DFT results

formula; symmetry; case; functional; remark; result
trigonal Ag1 Al2; P-3m1, trigonal; -; r2SCAN; -; states at the Fermi level 0.24 per eV per atom
tetragonal Cu1 Pt1 W1; P4/nmm, tetragonal; -; r2SCAN; -; "unscreened plasma energy of free electrons 5.19 eV; least unscreened plasma energy over polarisations 3.64 eV; plasmonic quality −ε1/ε2 at 633 nm 0.07; sunlight absorbed by an opaque piece 36 %; daylight through a 10 nm film 14 %; width of hyperbolic range 0.00 eV"
tetragonal Ag1 Cl4 Cu3; I-42m, tetragonal; -; r²SCAN shifted to the HSE06 gap; -; "refractive index at long wavelengths 1.98; electronic permittivity 3.93; refractive index at 589 nm 2.13; birefringence at long wavelengths 0.011; birefringence at 589 nm 0.008; onset of direct absorption at 1 per μm 2.21 eV"
monoclinic Cl3 Ti1; C2/c, monoclinic; -; HSE06; -; theoretical layer band gap 2.70 eV
Ti4AlN2S; P-6m2; on the lattice of Ti4AlC2S; WC; -; density of states within about 0.2 eV of the Fermi level 0.541 states/eV per atom
In5PAs3Sb; R3m; -; GFN1-xTB (tight binding); -; volume 28.9 Å³/atom
trigonal As3 B2 In4 N3; P3m1, trigonal; -; MACE-MPA-0 (machine-learned potential); doubtful: it relaxed to a cell whose proportions differ from the given one's by over 8%; energy of formation 0.36 eV/atom
PbTi(BO3)2; R-3; -; r²SCAN+rVV10; -; bulk modulus 128 GPa
monoclinic Ag4 S4 Si1; C2, monoclinic; -; r2SCAN; -; "powder d 45.3 pm/V; largest d with pump and harmonic polarised alike 67.3 pm/V; Miller ratio 0.176 pm/V"
P63/mmc NiSb(10-10) on Fm-3m SrO(100); -; -; r²SCAN+rVV10; this method failed a lab check: work of separation; work of separation 0.435 J/m²
monoclinic C8H16FeN4Na2O4S2; P21/c, monoclinic; -; r²SCAN+rVV10; -; "electron mass within layers 9.4 m_e; electron density of states mass 6.4 m_e; effective density of conduction states at 300 K 4.1e+20 per cm³; distance to the next conduction band 0.00 eV; hole density of states mass 24 m_e; effective density of valence states at 300 K 3e+21 per cm³"
monoclinic ordered SrSe0.2S0.8; C2/m, monoclinic; F atom occupying a Se lattice site (FSe); r²SCAN+rVV10 with HSE06 band edges; further charges may be stable; "transition level above valence band (+1/0) 3.24 eV; transition level below conduction band (+1/0) 0.05 eV"
orthorhombic Al1 Cs2 Rb1 Sb2; Ibam, orthorhombic; -; r²SCAN+rVV10; -; "electron density of states mass 0.20 m_e; effective density of conduction states at 300 K 2.3e+18 per cm³; distance to the next conduction band 0.39 eV; hole mass 0.89 m_e; hole density of states mass 1.6 m_e; effective density of valence states at 300 K 4.9e+19 per cm³"
Ca2MnRhO6; P21/m; at 600 K; r²SCAN+U; -; "lattice thermal conductivity within one 100 nm grain (a) 2.8 W/(m K); lattice thermal conductivity within one 100 nm grain (b) 3.3 W/(m K); lattice thermal conductivity within one 100 nm grain (c) 3.0 W/(m K)"
monoclinic Ni2 Ti5; C2/c, monoclinic; -; r2SCAN; -; volume 15.3 Å³/atom
rhombohedral Cl2 Ru1 Th2; R-3m, rhombohedral; -; r²SCAN+rVV10; -; "nearest neighbours (Th–Ru) 2.82 Å; nearest neighbours (Th–Cl) 3.01 Å"
hexagonal Rb3 Se1 Te1; P-6, hexagonal; -; r²SCAN+rVV10; -; theoretical band gap 1.28 eV
BaNi2Rh; R-3m; -; r2SCAN; -; "mean Bader charge (Ba) 1.23 e; mean Bader charge (Ni) -0.26 e; mean Bader charge (Rh) -0.71 e"
monoclinic Co2 Nb4 Pd1 Se12; C2/m, monoclinic; free carriers (electrons); r²SCAN + spin-orbit coupling; The undoped crystal's own electrons and holes change the coefficient by 10 μV/K or more up to 10²⁰ per cm³ at 300 K, up to 10²⁰ at 600 K and up to 10²⁰ at 900 K, and the second set's often at heavier doping and lower temperature too. Those values hang on the overlap, and on giving electrons and holes the same relaxation time. r2SCAN can close a real gap; Seebeck coefficient at 600 K (doping 1e+21 per cm³) -40 μV/K
crystalline Ti3VN4/a-HfO2 gate stack; -; -; r2SCAN; "a learned potential made the glass; this method failed its lab check"; effective work function 3.902 eV
HfNbCoSi2; C2/m; -; r2SCAN; -; "elastic constant (C11) 347 GPa; elastic constant (C12) 147 GPa; elastic constant (C13) 96.6 GPa; elastic constant (C22) 284 GPa; elastic constant (C23) 117 GPa; elastic constant (C33) 351 GPa"
rhombohedral Ba1 Br6 Cd1 K2; R3, rhombohedral; -; r²SCAN+rVV10; -; "electron mass (in the ab plane) 0.52 m_e; electron mass (along c) 0.49 m_e"
rhombohedral Ba1 F1 Pt1; R-3m, rhombohedral; -; r2SCAN; -; "electron mass (in the ab plane) 0.34 m_e; electron mass (along c) 0.49 m_e"
Ba2RhPt3In4; P-4m2; -; r2SCAN; -; hydrostatic bulk modulus 79.5 GPa